DFT results

Ti2Cr2CN3 (space group R-3m), (11-20) surface, 5.9 Å film / r²SCAN (remark: doubtful: it includes the strain energy of another functional's geometry) / specific surface energy: 2.8 J/m^2
BiCu3Fe4O12 (space group Im-3), (100) surface / r²SCAN / specific surface energy: 1.1 J/m^2
Sn2Se3S (space group P-1), (100) slab, top layer 3 Se, then S / r²SCAN+rVV10 / specific surface energy: 0.1 J/m^2
Hg3Cd4Te6I2 (space group P3m1), (01-11) slab / r²SCAN+rVV10 / specific surface energy: 0.3 J/m^2
Ca3Si2P4 (space group P2_1/c), (100) slab, top layer Ca (out of CaSi), then half a layer of P, Si, 2 Ca, Si (out of CaSi) and P / r²SCAN / specific surface energy: 1.1 J/m^2
SiSe (space group Cmc21), (111) surface / r²SCAN+D4 / specific surface energy: 0.2 J/m^2
La4Ga6O15 (space group Ima2), (121) slab / r²SCAN / specific surface energy: 1.2 J/m^2
maricite-type AgMgVO4, (100) slab, top layer half a layer of Mg, then 3 O / r²SCAN / specific surface energy: 0.9 J/m^2